Computed values

| compound | symmetry | theory | remark | result |
|---|---|---|---|---|
| BiAgCa | P63mc | DFT-PBE | - | cell volume V (6 atoms) 163.4 Å³ |
| Mo5WN3 | P3m1 | r²SCAN+SOC | - | cell volume V 107.7 Å³; number of formula units Z 1 |
| GaB3As2Sb2 | P3m1 | SevenNet-0 (machine-learned potential) | - | cell volume V (Z = 1) 144.4 Å³; volume per atom 18.05 Å³ |
| TaNbP2 | Imm2 | DFT-r2SCAN | - | cell volume V 126.8 Å³; number of formula units Z 2 |
| CuLiNaF4 | Imma | r²SCAN+U | - | cell volume V (Z = 4) 313.0 Å³ |
| ScNaK2F6 | P4/mmm | PET-OMat-S (machine-learned potential) | - | cell volume V 160.9 Å³; number of atoms in the cell 10 |
| InAlAs2 | P3m1 | DFT-PBEsol | - | cell volume V 101.7 Å³; number of formula units Z 1 |
| WMoO6 | P-1 | DFT-r2SCAN | - | cell volume V (32 atoms) 425.3 Å³ |
| dhcp Al | - | DFT-PBEsol | - | cell volume V 64.86 Å³; number of atoms in the cell 4 |
| Sc2SrO4 | Cmcm | DFT-r2SCAN | - | cell volume V 352.0 Å³; number of atoms in the cell 28; volume per atom 12.57 Å³ |
| UPa2Ge | P4/mmm | DFT-r2SCAN | - | cell volume V (Z = 1) 87.12 Å³ |
| Co2BeO3 | Imm2 | DFT-PBE | not the ground state | cell volume V (Z = 2) 116.8 Å³; volume per atom 9.732 Å³ |
| BeMg3C8 | Immm | r²SCAN+rVV10 | - | cell volume V 284.3 Å³; number of atoms in the cell 24; volume per atom 11.84 Å³ |
| C9H9Br3 | P-1 | r²SCAN+rVV10 | - | cell volume V 484.3 Å³; number of atoms in the cell 42 |
| Y3Ru4Sb | C2/m | DFT-PBEsol | - | cell volume V (Z = 2) 288.7 Å³ |
| FeB2O4 | C2/c | PBE+U | - | cell volume V (28 atoms) 234.4 Å³; volume per atom 8.370 Å³ |